DFT results

When amorphous SiO2/largely crystalline HfO2 with an oxide layer of 75% Al and 25% Ag is calculated with r²SCAN with HSE06's opening (remark: a learned potential made the glass), the theoretical Eg(slab) is 4.322 eV. We ran r²SCAN with HSE06's opening on amorphous SiO2/largely crystalline HfO2 with a mixed oxide layer of 50% Al and 50% Ra (remark: a learned potential made the glass) and found that its theoretical Eg(slab) is 4.780 eV.